* MnAgAuZn (F-43m): r²SCAN number of electrons in occupied 3d states per Mn atom 5.5, occupied Mn 3d band centre relative to E_F -3.50 eV, number of electrons in occupied 4d states per Ag atom 9.8, occupied Ag 4d band centre relative to E_F -5.39 eV, number of electrons in occupied 5d states per Au atom 9.7, occupied Au 5d band centre relative to E_F -5.18 eV
* B1 CdS, Ni at the Cd position, in the growth environment that most promotes this defect: r2SCAN with HSE06 band edges charge-state +2 formation energy (E_F at the VB maximum) -0.26 eV, charge-state +1 formation energy (E_F at the VB maximum) 0.00 eV, charge-state 0 formation energy (E_F at the VB maximum) 0.65 eV, charge-state -1 formation energy (E_F at the VB maximum) 2.58 eV
* Y4BiAs2Te (P2/m): r2SCAN+rVV10 450 nm reflectance 36 %, 550 nm reflectance 32 %, 633 nm reflectance 33 %, 650 nm reflectance 33 %
* K2Zn2BiSb (P-6m2): r2SCAN+rVV10 hull distance 4 meV atom⁻¹, atomization energy per atom 2.19 eV per atom, crystallographic density D_x 4.75 g/cc, ΔE_f with SOC -0.419 eV per atom
* MgPd6Cu2 (P42/mnm): r²SCAN magnitude of e²qQ/h at the Cu site 4.06 MHz, Cu NQR frequency ν_NQR (highest line) 2.04 MHz
* BaPd2Si2 (Cmcm): r²SCAN partial DOS of Ba 5d states at E_F per eV and Ba atom 0.23, partial DOS of Pd 4d states at E_F per eV and Pd atom 0.17, partial DOS of Si 3p states at E_F per eV and Si atom 0.30
* LiY4Se5 (I4/m): r²SCAN 450 nm reflectance 8 %, 550 nm reflectance 10 %, 633 nm reflectance 48 %, 650 nm reflectance 54 %
* HfZrSn2As2 (P4mm): SevenNet-l3i5 (machine-learned potential) lowest Γ-point phonon frequency excluding acoustic modes (imaginary reported as negative) 53.31 cm^-1
* Rb3SrCu2Cl9 (P-3m1): r2SCAN+rVV10 basal-plane hole effective mass 2.0 m_e, c-axis hole effective mass 6.1 m_e
* Sr4IrSn (C2/c): r²SCAN hull distance 89 meV atom⁻¹, atomization energy per atom 3.35 eV per atom, crystallographic density D_x 5.15 g/cc, ΔE_f with SOC -0.406 eV per atom
* Ac2AlRhO6 (Fm-3m): HSE06 computed minimum direct band gap 3.11 eV, computed band gap including spin-orbit coupling 3.06 eV, computed minimum vertical band gap in the presence of SOC 3.06 eV
* Li3Mn2FeO6 (C2/m): HSE06 computed minimum direct band gap 2.01 eV
* TiRuNi3Al3 (Amm2): WC (remark: doubtful: it includes the strain energy of another functional's geometry) ΔH_f -0.6 eV per atom
* ZnBeGe2N4 (I-4), N vacancy defect: r2SCAN with HSE06 band edges unpaired-electron count n_unp at a net charge of +1 0.00, unpaired-electron count n_unp at a net charge of 0 1, unpaired-electron count n_unp at a net charge of -1 0.00
* Na3TaF8 (C2/c), n-type conduction: r2SCAN+SOC (remark: The electrons are so heavy that they may hop rather than move in bands, which the calculation assumes) (S²σ/τ)_max at room temperature 4.0 ×10¹⁰ W/(m K² s), (S²σ/τ)_max at T = 600 K 3.0 ×10¹⁰ W/(m K² s), (S²σ/τ)_max at T = 900 K 2.2 ×10¹⁰ W/(m K² s)
* In2Bi3 (P1): HSE06 computed band gap E_g 0.0 eV